Simulation summary

| Crystal | Symmetry | Theory | Result |
|---|---|---|---|
| Cs2RbTa3O6(BO3)2 | Amm2, no. 38 | at 0 K, r2SCAN | maximum clamped Pockels coefficient r^S 51.36 pm/V; maximum clamped electro-optic figure of merit n³r 439.1 pm/V; max. n³r^S/ε (ε parallel to the field) 9.77 pm/V |
| La5Bi3Al8O24 | R3, no. 146 | at 0 K, r2SCAN | maximum clamped Pockels coefficient r^S 10.70 pm/V; maximum clamped electro-optic figure of merit n³r 115.1 pm/V; max. n³r^S/ε (ε parallel to the field) 2.52 pm/V |
| CsTiO(NO3)3 | P21 | at 0 K, r2SCAN+rVV10 | maximum clamped Pockels coefficient r^S 66.34 pm/V; largest n³r at constant strain 315.8 pm/V; best-direction ratio of clamped n³r to the dielectric constant along the field 22.98 pm/V |